Computed values

When ScInSi<sub>2</sub>O<sub>7</sub> in C2 is calculated with WC, the volume of the unit cell is 259.7 Å³ and the number of atoms in the cell is 22. We ran rev-vdW-DF2 on germanium monoxide (GeO) in P4/nmm and found that its volume of the unit cell (4 atoms) is 57.02 Å³.